Computed values

- GaAlO3 (R-3), (11-20) surface, 9.9 Å film: PET-OMat-S+D3(BJ) (machine-learned potential) surface energy 1.97 J m-2
- Nb$_{12}$AlSiSb$_{2}$ (No. 202), (211) face: DFT (PBEsol) surface energy 2.17 J m-2
- CoPd (No. 12), (001) face, 4.4 Å thick film: DFT (PBEsol) surface energy 2.14 J m-2
- BaCo2As2 (I4/mmm), (101) surface, 11.1 Å film: WC (remark: doubtful: it includes the strain energy of another functional's geometry) surface energy 1.17 J m-2